| compound | symmetry | case | method | work function Φ [eV] |
|---|---|---|---|---|
| Sc2InSe4(001) slab | Cmcm, No. 63 | top layer InSe, then Se | r2SCAN | 4.6 |
| YRu2Ge2(103) slab | I4/mmm, No. 139 | top layer Ru, then Ge | r2SCAN | 4.2 |